When Ag2GeS3 (space group Imm2) is calculated with PBEsol, the cell volume (Z = 2) is 259.8 Å³.
When Ag2In (space group P63/mmc) is calculated with PBEsol, the unit cell volume (Z = 2) is 110.2 Å³.
When monoclinic SnAgLa$_3$ (space group C2/m) is calculated with r2SCAN, the unit cell volume (20 atoms) is 623.4 Å³.
When cubic Ag$_6$O$_{12}$S (space group F-43m) is calculated with r2SCAN, the unit cell volume (Z = 4) is 959.1 Å³.
When monoclinic BiAgRbCs (space group P2$_1$/m) is calculated with optB88-vdW, the volume of the conventional unit cell (Z = 2) is 327.0 Å³ and the volume per atom is 40.87 Å³.
When Zr2CO (space group P4/mmm) is calculated with HSE06, the unit cell volume is 49.23 Å³ and the number of formula units Z is 1.
When rhombohedral BiSnGa (space group R3m) is calculated with r2SCAN+rVV10, the volume of the unit cell (hexagonal axes) is 233.6 Å³, the number of atoms in the cell is 9 and the volume per atom is 25.96 Å³.
We ran PET-OMat-S (machine-learned potential) on Mg4Hf4CuAg3Zn4 (space group P-43m) and found that its unit cell volume (16 atoms) is 285.8 Å³.
We ran PET-OMat-S (machine-learned potential) on cubic CoFe$_7$ (space group Im-3m) and found that its conventional cell volume (Z = 2) is 183.7 Å³.
When AlB2-type TiB$_2$ is calculated with PBEsol, the unit-cell volume is 25.14 Å³ and the number of formula units Z is 1.
When tetragonal Al$_2$CuAuTe$_4$ (space group I-42m) is calculated with r2SCAN, the volume of the unit cell (Z = 2) is 458.4 Å³ and the volume per atom is 28.65 Å³.
When monoclinic Al$_2$Mg$_4$La$_3$ (space group C2/m) is calculated with r2SCAN, the cell volume (Z = 2) is 495.0 Å³ and the volume per atom is 27.50 Å³.
We ran PBEsol on B20 NiSi (space group P213) and found that its conventional cell volume (8 atoms) is 89.69 Å³ and its volume per atom is 11.21 Å³.
When monoclinic AlBeScC$_2$ (space group P2$_1$/m) is calculated with r2SCAN, the volume of the conventional unit cell is 104.3 Å³ and the number of atoms in the cell is 10.
When rhombohedral Ga$_3$Zn$_3$Hf (space group R-3m) is calculated with PET-MAD-S 1.6 (machine-learned potential), the conventional cell volume (hexagonal axes, 21 atoms) is 374.2 Å³.
When tetragonal Cd$_2$Sn$_2$SeTe$_3$ (space group I4/mmm) is calculated with PET-MAD-S 1.6 (machine-learned potential), the cell volume V is 462.7 Å³, the number of atoms in the cell is 16 and the volume per atom is 28.92 Å³.